Task: estimate the r2SCAN meta-GGA result for GeNbTe6 [C2/m].
Answer: density 6.24 g/cm³, energy above competing phases 32 meV/atom, cohesive energy 3.22 eV/atom and states at Fermi level 0.31 per eV per atom

Task: estimate the r2SCAN meta-GGA result for Co3 Zr2 [Cmce, no. 64].
Answer: density 7.78 g/cm³

Task: estimate the r2SCAN+rVV10 result for amorphous Al2O3-SrO (molar ratio 90.5:9.5) (remark: a learned potential made the glass).
Answer: density 3.324 g/cm³, Young's modulus 162.265 GPa, mean coordination of the cations 4.812, mean bond length 1.880 Å and formation energy -3.236 eV/atom

Q: What does r2SCAN meta-GGA give for As1 Pt1 Sr1 [P-6m2, no. 187]?
A: The density is 8.366 g/cm³, the mean distance to the nearest neighbour is 2.755 Å, the lattice constant a is 4.268 Å, the lattice constant c is 4.500 Å and the mean distance from the Sr site to its 12 nearest neighbours is 3.337 Å.

Q: What does r2SCAN+rVV10 give for amorphous ZrO2–Ta2O5–TiO2 (70.7 mol% ZrO2, 22 mol% Ta2O5, 7.3 mol% TiO2) (remark: a learned potential made the glass)?
A: The density is 6.35 g/cm³.

Task: estimate the DFT (PBEsol) result for Co1 Fe5 Rh2 [P4/mmm, no. 123].
Answer: density 9.308 g/cm³, mean distance to the nearest neighbour 2.491 Å, lattice constant a 5.789 Å and lattice constant c 5.791 Å

Task: estimate the r2SCAN+rVV10 result for Ag1 Sb1 Se1 Te1 [P3m1, no. 156].
Answer: density 6.32 g/cm³, energy above competing phases 53 meV/atom and cohesive energy 2.92 eV/atom

Q: What does r2SCAN meta-GGA give for C8 K1 Nb12 Se8 [P3m1, no. 156]?
A: The density is 5.91 g/cm³, the energy above competing phases is 40 meV/atom, the cohesive energy is 6.32 eV/atom and the states at Fermi level is 0.19 per eV per atom.

Q: What does r2SCAN+rVV10 give for amorphous SiO2–B2O3–ZrO2 (75.6 mol% SiO2, 11.1 mol% B2O3, 13.3 mol% ZrO2) (remark: a learned potential made the glass)?
A: The density is 2.416 g/cm³, the Young's modulus is 52.730 GPa, the mean coordination of the cations is 3.936, the mean bond length is 1.646 Å and the formation energy is -2.953 eV/atom.

Task: estimate the r2SCAN+rVV10 result for rubidium aluminum molybdate (RbAlMo2O8) [P-3m1, no. 164].
Answer: density 3.69 g/cm³, energy above competing phases -5 meV/atom and cohesive energy 5.72 eV/atom

Q: What does r2SCAN meta-GGA give for Al3 B1 N4 [Pmn21, no. 31]?
A: The density is 3.35 g/cm³, the energy above competing phases is 172 meV/atom and the cohesive energy is 5.91 eV/atom.

Task: estimate the r2SCAN meta-GGA result for La2 O5 Sc2 [Imma, no. 74].
Answer: density 5.68 g/cm³, energy above competing phases 88 meV/atom, cohesive energy 6.81 eV/atom and states at Fermi level 0.04 per eV per atom

Task: estimate the r2SCAN meta-GGA result for Ni4Cu3 [R-3m].
Answer: density 9.27 g/cm³, energy above competing phases 16 meV/atom, cohesive energy 4.31 eV/atom and states at Fermi level 0.77 per eV per atom

Task: estimate the r2SCAN+rVV10 result for amorphous HfO2–MgO (74 mol% HfO2, 26 mol% MgO) (remark: a learned potential made the glass).
Answer: density 8.407 g/cm³, Young's modulus 149.970 GPa, mean coordination of the cations 6.050, mean bond length 2.091 Å and formation energy -3.583 eV/atom

Q: What does r2SCAN+rVV10 give for amorphous In45Zn32Sn23 oxide (remark: a learned potential made the glass)?
A: The density is 6.456 g/cm³, the Young's modulus is 101 GPa, the mean coordination of the cations is 5.23, the mean bond length is 2.090 Å and the formation energy is -1.71 eV/atom.

Task: estimate the r2SCAN+rVV10 result for amorphous Se83Sb17 (remark: a learned potential made the glass).
Answer: density 4.707 g/cm³, mean coordination 2.25, mean bond length 2.502 Å and formation energy -0.00893 eV/atom